Simulation summary

According to SevenNet-l3i5 (machine-learned potential), In4Sb3P (Cm) has a cell volume V (16 atoms) of 542.7 Å³.
At the DFT (PBE) level, zinc blende hafnium(IV) carbide (No. 216) shows a cell volume V (Z = 4) of 128.0 Å³ and a volume per atom of 16.01 Å³.